First-principles data

We ran r2SCAN+U on KVO2(SO4) [#19] and found that its M_tot per f.u. is 0.00 μB.
We ran DFT-r2SCAN on Y2Ta3Ge4 [#14] and found that its magnetic moment per formula unit is 0.00 μB.
When Fe8Rh3Pt2Ni3 [Amm2] is calculated with DFT-PBEsol (remark: another spin order may be lower), the total spin moment per formula unit is 24.69 μB.
When LaNiAsO [#129] is calculated with DFT-r2SCAN, the magnetic moment is 0.00 μB per formula unit.